[r2SCAN+rVV10] tetragonal BeCu2SiTe4 (I-42m), at a temperature of 600 K: κL ∥ a (within one 100 nm grain) = 3.9 W m⁻¹ K⁻¹, lattice thermal conductivity κL of an individual 100 nm crystallite along the b axis = 3.9 W m⁻¹ K⁻¹, lattice thermal conductivity along the c axis within a single 100 nm grain = 2.7 W m⁻¹ K⁻¹
[r2SCAN] orthorhombic HfCrAgS4 (Imma), at a temperature of 600 K: κL ∥ a (within one 100 nm grain) = 1.4 W m⁻¹ K⁻¹, lattice thermal conductivity κL of an individual 100 nm crystallite along the b axis = 1.3 W m⁻¹ K⁻¹, lattice thermal conductivity along the c axis within a single 100 nm grain = 0.82 W m⁻¹ K⁻¹
[r2SCAN+rVV10] trigonal SnGe2Se3 (P3m1), at a temperature of 300 K: κL ∥ a (within one 100 nm grain) = 1.5 W m⁻¹ K⁻¹, lattice thermal conductivity κL of an individual 100 nm crystallite along the b axis = 1.5 W m⁻¹ K⁻¹, lattice thermal conductivity along the c axis within a single 100 nm grain = 0.91 W m⁻¹ K⁻¹
[r2SCAN] rhombohedral Na3VO4·3H2O (R3), at a temperature of 300 K: κL ∥ a (within one 100 nm grain) = 1.5 W m⁻¹ K⁻¹, lattice thermal conductivity κL of an individual 100 nm crystallite along the b axis = 1.5 W m⁻¹ K⁻¹, lattice thermal conductivity along the c axis within a single 100 nm grain = 1.7 W m⁻¹ K⁻¹
[r2SCAN+U] manganotapiolite (Ta2MnO6), at a temperature of 300 K: κL ∥ a (within one 100 nm grain) = 5.1 W m⁻¹ K⁻¹, lattice thermal conductivity κL of an individual 100 nm crystallite along the b axis = 5.1 W m⁻¹ K⁻¹, lattice thermal conductivity along the c axis within a single 100 nm grain = 3.9 W m⁻¹ K⁻¹
[r2SCAN] orthorhombic Tm2BaO4 (Pnma), at a temperature of 600 K: κL ∥ a (within one 100 nm grain) = 2.1 W m⁻¹ K⁻¹, lattice thermal conductivity κL of an individual 100 nm crystallite along the b axis = 4.3 W m⁻¹ K⁻¹, lattice thermal conductivity along the c axis within a single 100 nm grain = 1.9 W m⁻¹ K⁻¹
[r2SCAN] RbSmO2 (R-3m), at 600 K: κL ∥ a (within one 100 nm grain) = 3.1 W m⁻¹ K⁻¹, lattice thermal conductivity κL of an individual 100 nm crystallite along the b axis = 3.1 W m⁻¹ K⁻¹, lattice thermal conductivity along the c axis within a single 100 nm grain = 1.4 W m⁻¹ K⁻¹
[r2SCAN+U] monoclinic Ni3PtO8B2 (C2/m), at a temperature of 300 K: κL ∥ a (within one 100 nm grain) = 5.0 W m⁻¹ K⁻¹, lattice thermal conductivity κL of an individual 100 nm crystallite along the b axis = 20 W m⁻¹ K⁻¹, lattice thermal conductivity along the c axis within a single 100 nm grain = 10 W m⁻¹ K⁻¹
[r2SCAN] monoclinic Y15GdO24 (C2), at a temperature of 300 K: κL ∥ a (within one 100 nm grain) = 5.1 W m⁻¹ K⁻¹, lattice thermal conductivity κL of an individual 100 nm crystallite along the b axis = 5.3 W m⁻¹ K⁻¹, lattice thermal conductivity along the c axis within a single 100 nm grain = 5.3 W m⁻¹ K⁻¹
[r2SCAN] tetragonal Bi5Co5Nb4 (I-4), at a temperature of 600 K: κL ∥ a (within one 100 nm grain) = 2.2 W m⁻¹ K⁻¹, lattice thermal conductivity κL of an individual 100 nm crystallite along the b axis = 2.2 W m⁻¹ K⁻¹, lattice thermal conductivity along the c axis within a single 100 nm grain = 2.7 W m⁻¹ K⁻¹
[r2SCAN+rVV10] In2SnSe (I-42d), at 300 K: κL ∥ a (within one 100 nm grain) = 2.1 W m⁻¹ K⁻¹, lattice thermal conductivity κL of an individual 100 nm crystallite along the b axis = 2.1 W m⁻¹ K⁻¹, lattice thermal conductivity along the c axis within a single 100 nm grain = 1.9 W m⁻¹ K⁻¹
[r2SCAN+U] CuFeO(PO4) (Pnma), at 300 K: κL ∥ a (within one 100 nm grain) = 2.2 W m⁻¹ K⁻¹, lattice thermal conductivity κL of an individual 100 nm crystallite along the b axis = 4.3 W m⁻¹ K⁻¹, lattice thermal conductivity along the c axis within a single 100 nm grain = 3.7 W m⁻¹ K⁻¹
[r2SCAN] tetragonal Bi2DyO4Cl (P4/mmm), at a temperature of 600 K: κL ∥ a (within one 100 nm grain) = 3.8 W m⁻¹ K⁻¹, lattice thermal conductivity κL of an individual 100 nm crystallite along the b axis = 3.8 W m⁻¹ K⁻¹, lattice thermal conductivity along the c axis within a single 100 nm grain = 0.59 W m⁻¹ K⁻¹
[r2SCAN] orthorhombic Ga3PSe3 (Pmn2_1), at a temperature of 300 K: κL ∥ a (within one 100 nm grain) = 8.0 W m⁻¹ K⁻¹, lattice thermal conductivity κL of an individual 100 nm crystallite along the b axis = 2.0 W m⁻¹ K⁻¹, lattice thermal conductivity along the c axis within a single 100 nm grain = 3.1 W m⁻¹ K⁻¹
[r2SCAN] orthorhombic Co2FeB (Pnma), at a temperature of 600 K (remark: metallic, and in good metals electrons carry most of the heat; the lattice part leaves out scattering by electrons, so may be too high): κL ∥ a (within one 100 nm grain) = 4.0 W m⁻¹ K⁻¹, lattice thermal conductivity κL of an individual 100 nm crystallite along the b axis = 4.5 W m⁻¹ K⁻¹, lattice thermal conductivity along the c axis within a single 100 nm grain = 3.4 W m⁻¹ K⁻¹
[r2SCAN] rhombohedral Ta4Ti2Ba7O21 (R-3m), at a temperature of 300 K: κL ∥ a (within one 100 nm grain) = 3.0 W m⁻¹ K⁻¹, lattice thermal conductivity κL of an individual 100 nm crystallite along the b axis = 3.0 W m⁻¹ K⁻¹, lattice thermal conductivity along the c axis within a single 100 nm grain = 1.8 W m⁻¹ K⁻¹
[r2SCAN] orthorhombic AlZnON (Pca2_1), at a temperature of 300 K: κL ∥ a (within one 100 nm grain) = 8.9 W m⁻¹ K⁻¹, lattice thermal conductivity κL of an individual 100 nm crystallite along the b axis = 8.0 W m⁻¹ K⁻¹, lattice thermal conductivity along the c axis within a single 100 nm grain = 12 W m⁻¹ K⁻¹
[r2SCAN+U+rVV10] rhombohedral MnCo3O8 (R-3m), at a temperature of 300 K: κL ∥ a (within one 100 nm grain) = 74 W m⁻¹ K⁻¹, lattice thermal conductivity κL of an individual 100 nm crystallite along the b axis = 74 W m⁻¹ K⁻¹, lattice thermal conductivity along the c axis within a single 100 nm grain = 2.2 W m⁻¹ K⁻¹
[r2SCAN+rVV10] monoclinic Hf2RbBr9 (P2/c), at a temperature of 300 K: κL ∥ a (within one 100 nm grain) = 0.26 W m⁻¹ K⁻¹, lattice thermal conductivity κL of an individual 100 nm crystallite along the b axis = 0.21 W m⁻¹ K⁻¹, lattice thermal conductivity along the c axis within a single 100 nm grain = 0.25 W m⁻¹ K⁻¹
[r2SCAN] Dy3NiGaS7 (P63), at 300 K: κL ∥ a (within one 100 nm grain) = 1.0 W m⁻¹ K⁻¹, lattice thermal conductivity κL of an individual 100 nm crystallite along the b axis = 1.0 W m⁻¹ K⁻¹, lattice thermal conductivity along the c axis within a single 100 nm grain = 1.7 W m⁻¹ K⁻¹
[r2SCAN] tetragonal Bi2TbO4I (P4/mmm), at a temperature of 600 K: κL ∥ a (within one 100 nm grain) = 3.2 W m⁻¹ K⁻¹, lattice thermal conductivity κL of an individual 100 nm crystallite along the b axis = 3.2 W m⁻¹ K⁻¹, lattice thermal conductivity along the c axis within a single 100 nm grain = 0.56 W m⁻¹ K⁻¹
[r2SCAN] MgSeO3·2H2O (P21/c), at 300 K: lattice thermal conductivity κL of an individual 100 nm crystallite along the b axis = 2.0 W m⁻¹ K⁻¹, lattice thermal conductivity along the c axis within a single 100 nm grain = 2.0 W m⁻¹ K⁻¹
[r2SCAN+rVV10] trigonal SrAt2 (P-3m1), at a temperature of 300 K: κL ∥ a (within one 100 nm grain) = 0.91 W m⁻¹ K⁻¹, lattice thermal conductivity κL of an individual 100 nm crystallite along the b axis = 0.91 W m⁻¹ K⁻¹, lattice thermal conductivity along the c axis within a single 100 nm grain = 0.34 W m⁻¹ K⁻¹
[r2SCAN] weberite-type TaDy3O7 (C222_1), at a temperature of 300 K: κL ∥ a (within one 100 nm grain) = 1.6 W m⁻¹ K⁻¹, lattice thermal conductivity κL of an individual 100 nm crystallite along the b axis = 1.9 W m⁻¹ K⁻¹, lattice thermal conductivity along the c axis within a single 100 nm grain = 2.4 W m⁻¹ K⁻¹
[r2SCAN+U] trigonal MnMgTeO6 (P312), at a temperature of 600 K: κL ∥ a (within one 100 nm grain) = 5.7 W m⁻¹ K⁻¹, lattice thermal conductivity κL of an individual 100 nm crystallite along the b axis = 5.7 W m⁻¹ K⁻¹, lattice thermal conductivity along the c axis within a single 100 nm grain = 2.6 W m⁻¹ K⁻¹
[r2SCAN+U] olivine CoMgSiO4, at a temperature of 300 K: κL ∥ a (within one 100 nm grain) = 3.4 W m⁻¹ K⁻¹, lattice thermal conductivity κL of an individual 100 nm crystallite along the b axis = 6.3 W m⁻¹ K⁻¹, lattice thermal conductivity along the c axis within a single 100 nm grain = 6.7 W m⁻¹ K⁻¹
[r2SCAN] LuGaO3 (P63cm), at 300 K: κL ∥ a (within one 100 nm grain) = 6.8 W m⁻¹ K⁻¹, lattice thermal conductivity κL of an individual 100 nm crystallite along the b axis = 6.8 W m⁻¹ K⁻¹, lattice thermal conductivity along the c axis within a single 100 nm grain = 6.5 W m⁻¹ K⁻¹
[r2SCAN+U] perovskite MnSmO3, at a temperature of 300 K: κL ∥ a (within one 100 nm grain) = 3.6 W m⁻¹ K⁻¹, lattice thermal conductivity κL of an individual 100 nm crystallite along the b axis = 5.4 W m⁻¹ K⁻¹, lattice thermal conductivity along the c axis within a single 100 nm grain = 4.0 W m⁻¹ K⁻¹
[r2SCAN] tetragonal LaOCl, at a temperature of 600 K: κL ∥ a (within one 100 nm grain) = 2.9 W m⁻¹ K⁻¹, lattice thermal conductivity κL of an individual 100 nm crystallite along the b axis = 2.9 W m⁻¹ K⁻¹, lattice thermal conductivity along the c axis within a single 100 nm grain = 0.91 W m⁻¹ K⁻¹
[r2SCAN] orthorhombic MoYN3 (Pmc2_1), at a temperature of 300 K: κL ∥ a (within one 100 nm grain) = 5.6 W m⁻¹ K⁻¹, lattice thermal conductivity κL of an individual 100 nm crystallite along the b axis = 4.3 W m⁻¹ K⁻¹, lattice thermal conductivity along the c axis within a single 100 nm grain = 4.0 W m⁻¹ K⁻¹
[r2SCAN] triclinic VMn2S4 (P-1), at a temperature of 300 K (remark: metallic, and in good metals electrons carry most of the heat; the lattice part leaves out scattering by electrons, so may be too high): κL ∥ a (within one 100 nm grain) = 4.2 W m⁻¹ K⁻¹, lattice thermal conductivity κL of an individual 100 nm crystallite along the b axis = 4.2 W m⁻¹ K⁻¹, lattice thermal conductivity along the c axis within a single 100 nm grain = 4.4 W m⁻¹ K⁻¹
[r2SCAN] CsNp(PO4)2 (P-3), at 300 K: lattice thermal conductivity along the c axis within a single 100 nm grain = 0.49 W m⁻¹ K⁻¹